DFT results

Compound & Symmetry & Functional & Remark & Result \\
\hline
NbWAl & I4mm & r2SCAN+SOC & - & cell volume V 98.95 Å³; number of atoms in the cell 6 \\
Al3PAs2 & I-4m2 & LDA & - & unit cell volume 258.2 Å³; number of formula units Z 2 \\
GeSi4 & C2/m & PBEsol & - & cell volume (20 atoms) 410.3 Å³ \\
Al4InNAs4 & R3m & PBEsol & - & cell volume (hexagonal axes, 30 atoms) 634.2 Å³; volume per atom 21.14 Å³ \\
Bi2OS2 & P4/nmm & r2SCAN+D3(BJ) & - & unit cell volume (10 atoms) 216.6 Å³ \\
BiRbO3 & Pm-3m & BLYP & - & cell volume V (5 atoms) 89.44 Å³ \\
B2 ScAg & Pm-3m & RPBE & - & volume of the unit cell (2 atoms) 42.10 Å³; volume per atom 21.05 Å³ \\
Ge3Si3N8 & C2 & MACE-MPA-0 (machine-learned potential) & - & cell volume V 300.2 Å³; number of formula units Z 2; volume per atom 10.72 Å³ \\
thortveitite-type Sc2Si2O7 & - & PBEsol & - & volume of the conventional unit cell 253.0 Å³; number of atoms in the cell 22 \\
Sn2SeSC2N2F2 & Pmn21 & r2SCAN+rVV10 & - & conventional cell volume (20 atoms) 397.1 Å³ \\
LuOBr & P4/nmm & r2SCAN+rVV10 & - & volume of the unit cell 116.3 Å³; number of formula units Z 2 \\
Ni3Co3Fe & R3m & PBEsol & - & unit cell volume (hexagonal axes, Z = 3) 219.7 Å³ \\
Al2YLi & Fm-3m & r2SCAN & - & volume of the conventional unit cell (Z = 4) 323.4 Å³ \\
PtSe2O8 & C2/m & rVV10 & doubtful: it relaxed to a cell whose proportions differ from the given one's by over 8% & unit cell volume (Z = 2) 315.7 Å³ \\
Sc2HgB3 & R-3m & r2SCAN & - & unit cell volume (hexagonal axes, 36 atoms) 467.3 Å³ \\
AlN & - & PET-OMAD-S (machine-learned potential) & - & cell volume V (4 atoms) 41.86 Å³; volume per atom 10.47 Å³ \\
V6CN5 & Amm2 & r2SCAN & - & unit-cell volume (Z = 2) 222.6 Å³ \\
Na2Zr4As3O24P3 & R32 & r2SCAN & - & conventional cell volume (hexagonal axes, 108 atoms) 1617 Å³; volume per atom 14.97 Å³ \\
In2Lu6S11O & P1 & PBEsol & - & unit-cell volume (20 atoms) 446.1 Å³; volume per atom 22.30 Å³ \\
Sn2SiGeO8 & I-4m2 & r2SCAN+D3(BJ)-ATM & - & unit cell volume 262.5 Å³; number of atoms in the cell 24; volume per atom 10.94 Å³ \\
Ga4N2PAs & Pmm2 & PBEsol & - & cell volume V 126.9 Å³; number of atoms in the cell 8; volume per atom 15.87 Å³ \\
W2VAlO10 & P-4 & r2SCAN & - & conventional cell volume 179.9 Å³; number of formula units Z 1; volume per atom 12.85 Å³ \\
NiRu2Lu3 & P4/mmm & HSE06 & - & volume of the conventional unit cell (Z = 1) 109.6 Å³; volume per atom 18.26 Å³ \\
Mg2CsKP2 & P4mm & PBEsol & - & cell volume 160.8 Å³; number of atoms in the cell 6 \\